Calculated properties

r2SCAN predicts that Heusler ScNi2Sn (space group Fm-3m) has an energy of formation of -0.53 eV/atom.

HSEsol gives CuAlSi2N4 (space group I-4) an energy of formation of -1.11 eV/atom.

r2SCAN predicts that Y$_4$P$_3$ (space group Pm$\bar{3}$m, cubic) has an energy of formation of -1.54 eV/atom.

r2SCAN gives Fe$_7$InN$_2$ (space group Fm$\bar{3}$m, cubic) an energy of formation of 0.00 eV/atom.

r2SCAN gives TiCuP (space group Pnma, orthorhombic) an energy of formation of -0.79 eV/atom.

r2SCAN gives HfZrN (space group Cmmm, orthorhombic) an energy of formation of -1.37 eV/atom.

r2SCAN predicts that Th$_2$SiN$_4$ (space group P2$_1$/m, monoclinic) has an energy of formation of -1.61 eV/atom.

r2SCAN predicts that Cs$_4$Al$_3$F$_{13}$ (space group P4/mmm, tetragonal) has an energy of formation of -3.56 eV/atom.

r2SCAN predicts that SrIn4 (space group Pnnm) has an energy of formation of -0.29 eV/atom.

r²SCAN+rVV10 predicts that Hg$_4$AsCl$_4$ (space group C2/m, monoclinic) has an energy of formation of -0.65 eV/atom.

r2SCAN gives KBaAlF$_6$ (space group F$\bar{4}$3m, cubic) an energy of formation of -3.86 eV/atom.

PBE predicts that Ni$_3$Sn (space group Pmmn, orthorhombic) has an energy of formation of -0.17 eV/atom. When Ni3Sn (LT, P63/mmc) is measured, the formation enthalpy is -93.8 kJ/mol (298 K).

r2SCAN gives Zr2NiC2 (space group I4/mmm) an energy of formation of -0.75 eV/atom.

r2SCAN gives cubic perovskite TlNiF3 (space group Pm-3m) an energy of formation of -2.14 eV/atom.

r2SCAN gives NbIrGe (space group Pnma, orthorhombic) an energy of formation of -0.59 eV/atom.

r2SCAN predicts that TlSnTeCl (space group R3m, rhombohedral) has an energy of formation of -0.67 eV/atom.

r²SCAN+U predicts that Fe2F5·2H2O (space group Imma) has an energy of formation of -1.91 eV/atom.

r²SCAN+rVV10 gives CsNa$_2$TaS$_4$ (space group Ama2, orthorhombic) an energy of formation of -1.32 eV/atom.

r2SCAN gives ScCuH$_2$ (space group P4/mmm, tetragonal) an energy of formation of -0.31 eV/atom.

PBE predicts that A15 Mo3Si (space group Pm-3n) (remark: doubtful: it includes the strain energy of another functional's geometry) has an energy of formation of -0.30 eV/atom. Experimentally, it has a formation enthalpy of -27.82 kcal/mol (298 K).

r²SCAN+rVV10 predicts that Sr3As11P3 (space group P21) has an energy of formation of -0.50 eV/atom.

r2SCAN predicts that tetragonal LaFeAsO has an energy of formation of -2.01 eV/atom.

r2SCAN gives SrZn(CO$_3$)$_2$ (space group R$\bar{3}$, rhombohedral) an energy of formation of -2.00 eV/atom.

r2SCAN gives BaIn4Sn (space group P6/mmm) an energy of formation of -0.33 eV/atom.

r²SCAN+U predicts that SrLaFeSnO$_6$ (space group Pc, monoclinic) has an energy of formation of -2.69 eV/atom.

r2SCAN predicts that CaTi$_2$O$_4$ (space group I4$_1$22, tetragonal) has an energy of formation of -3.15 eV/atom.

PBEsol predicts that Mg3Cd5S7Se (space group P3m1) has an energy of formation of -0.92 eV/atom.

r²SCAN+rVV10 gives Rb$_2$AgGaI$_6$ (space group P2$_1$/c, monoclinic) an energy of formation of -0.92 eV/atom.

r2SCAN predicts that Mo2Ga2C (space group P63/mmc) has an energy of formation of -0.15 eV/atom.

LDA gives AlGa$_3$P$_4$ (space group P$\bar{4}$3m, cubic) (remark: doubtful: it includes the strain energy of another functional's geometry) an energy of formation of -0.45 eV/atom.

r2SCAN predicts that Rb2CuF4 (space group Cmce) has an energy of formation of -2.55 eV/atom.

r2SCAN gives Zr$_6$Ni$_7$Be$_{16}$ (space group Fm$\bar{3}$m, cubic) an energy of formation of -0.38 eV/atom.